First-principles data

PBEsol+DMFT run on tetragonal Ga5CoZr (P4/mmm) finished: Sommerfeld coefficient γ = 6.797 mJ/(mol K²)
PBEsol+DMFT run on tetragonal AlMoC (P4/nmm), cell parameters taken from NbAlC finished: Sommerfeld coefficient γ = 3.621 mJ/(mol K²)